Simulation summary

* AsCu₂PSc₄Se₄ (C222): r²SCAN volume of the unit cell 604.9 Å³, number of formula units Z 2, volume per atom 25.20 Å³
* AsNiSc (F4̄3m): HSE06 unit cell volume 193.9 Å³, number of atoms in the cell 12, volume per atom 16.16 Å³
* ordered LiBa₀.₅Sr₀.₅As (P3̄m1): N12 unit cell volume (6 atoms) 147.8 Å³
* layered perovskite F₄K₂Ni: LDA (remark: not the ground state) cell volume (Z = 2) 193.2 Å³